First-principles data

Q: What does GFN1-xTB (tight binding) give for monoclinic Bi3SbTe6 in Pm?
A: The unit cell volume (Z = 1) is 303.0 Å³.

Task: estimate the DFT-r2SCAN result for Ti3AlSi in Pm-3m.
Answer: unit cell volume (Z = 1) 95.89 Å³

Task: estimate the DFT (LDA) result for cubic NiWTi2 in Fm-3m.
Answer: unit cell volume 220.4 Å³ and number of atoms in the cell 16

Task: estimate the PET-OMat-S+D3(BJ) (machine-learned potential) result for trigonal Al2Tl2SSe3 in P3m1.
Answer: unit cell volume 208.7 Å³ and number of atoms in the cell 8